Simulation summary

ferroelectric LiO3Ta, La on the Li site (La(Li)) by r²SCAN with HSE06 band edges (remark: further charges may be stable) -> transition level above valence band (+2/+1) 4.82 eV, transition level below conduction band (+2/+1) 0.56 eV
ordered Hf0.5Zr0.5O2 (Pc), W–Y complex (W(Hf)–Y(Hf)), ordered alloy by r2SCAN -> transition level above valence band (+1/0) 2.65 eV, transition level above valence band (0/-1) 3.00 eV, transition level above valence band (-1/-2) 4.11 eV